Computed values

CePdP (P6₃/mmc) / PET-OMat-S (machine-learned potential) / lowest optical phonon at the zone centre (negative if imaginary) 58.54 cm⁻¹
Rb₂ThBr₂Cl₄ (I4/mmm) / r2SCAN+rVV10 / field gradient Vzz (Rb) 0.60 ×10²¹ V/m² / field gradient's asymmetry (Rb) 0.00 / quadrupole coupling size (Rb) 1.93 MHz / highest NQR line (Rb) 0.966 MHz / field gradient Vzz (Th) 13.9 ×10²¹ V/m² / field gradient's asymmetry (Th) 0.00
La₅PtGe₂ (Pbam) / DFT-r2SCAN / shear modulus 26.6 GPa / Young's modulus 68.6 GPa / Poisson ratio 0.29 / density 7.22 g/cm³ / hydrostatic bulk modulus 52.9 GPa / universal anisotropy index 0.37
EuZn₂PN₄ (I4̄2m) / DFT-r2SCAN / energy above hull 0.0 meV/atom / cohesive energy 4.18 eV/atom / density 6.62 g/cm³
Y2CF (P2/m) / DFT-r2SCAN / bulk modulus 95 GPa
CsRbNa₂Zr₂O₆ (Amm2) / DFT-HSE06 (remark: doubtful) / hole mass (harmonic mean over directions) 1.770 m_e
Sc4PtAu3 (Pmmm) / DFT-r2SCAN / elastic constant (C11) 164 GPa / elastic constant (C12) 103 GPa / elastic constant (C13) 105 GPa / elastic constant (C22) 187 GPa / elastic constant (C23) 79.6 GPa / elastic constant (C33) 187 GPa
La₄Al₂O₉ (P2₁/c), Mg_Al, site 4e at 0.15 0.19 0.62 / DFT-HSE06 (remark: further charges may be stable) / transition level above valence band (+1/0) 0.58 eV / transition level below conduction band (+1/0) 5.13 eV / transition level above valence band (0/-1) 0.71 eV / transition level below conduction band (0/-1) 5.01 eV
Ti₂Ir₂BiAs (Pm), Vac_As, site 1b at 0.62 0.5 0.39 / r2SCAN with HSE06 band edges (remark: further charges may be stable) / emission width at 300 K (electron capture at charge 0) 0.19 eV
YbPtZn (Pnma) / DFT-r2SCAN / states at the Fermi level per eV per atom of its element (Yb 5d) 0.41 / states at the Fermi level per eV per atom of its element (Yb 4f) 0.93 / states at the Fermi level per eV per atom of its element (Pt 5d) 0.16 / states at the Fermi level per eV per atom of its element (Zn 3d) 0.007
CuN₂ (R3̄m) / DFT (LDA) / lowest optical phonon at the zone centre (negative if imaginary) 360.1 cm⁻¹
monoclinic Nb₆C₅ (111̄)/cubic SrS (100) / r2SCAN+rVV10 (remark: this method failed a lab check: work of separation) / work of separation 1.13 J/m²
CeVBr₆ (C2/m) / r2SCAN+U+rVV10 / energy above hull 99 meV/atom / density 4.54 g/cm³
rhombohedral BiAlO₃ (112̄0)/cubic CsHgF₃ (110) heterojunction / r2SCAN+rVV10 with HSE06 band edges / valence offset (film less substrate) 0.932 eV / conduction offset (film less substrate) 2.28 eV
CdZn2Ge3As2P4 (I-42d), (101) surface / DFT-r2SCAN (remark: may be polar) / surface energy 0.84 J/m²
HgInPSe (R3m) / DFT-r2SCAN / density 6.45 g/cm³ / energy above competing phases 22 meV/atom / cohesive energy 2.53 eV/atom